DFT results

formula; symmetry; theory; result
Cu₂HfSeS₂; #12; r2SCAN meta-GGA; "electron mass parallel to the b-axis 0.43 m₀; electron eff. mass (18° off the (100) normal) 1.1 m₀; electron effective mass along a direction 18° from [001] 2.7 m₀"
tetragonal Ba₂CoSi₂O₇; -; r2SCAN+U; "electron effective mass in the ab plane 4.6 m₀; m_e*[001] 5.3 m₀"